First-principles data

With r²SCAN, we obtain for GeSn [P-6m2] a unit cell volume of 115.1 Å³ and a number of formula units Z of 2.
Calculations on wurtzite AlN [P63mc] with r2SCAN+rVV10 yield a unit cell volume of 41.47 Å³ and a number of formula units Z of 2.
Calculations on Si3CN4 [Pm] with HSE yield a unit cell volume of 84.24 Å³ and a number of formula units Z of 1.
With GGA-PBE, we obtain for CsBrO3 [R3m] a unit cell volume (hexagonal axes, 15 atoms) of 334.1 Å³.